When I4/mmm WSi2(110) on P63mc MgTe(10-10) is calculated with r2SCAN+rVV10 (remark: this method failed a lab check: work of separation), the interfacial work of separation is 1.08 J m⁻². We ran r2SCAN+rVV10 on the TaN(10-10) (P-62m)/fcc Cu(111) interface, fit 2 and found that its interfacial work of separation is 3.11 J m⁻², its shortest interatomic distance across the interface is 2.12 Å and its ΔΦ (TaN relative to Cu) is -0.397 eV.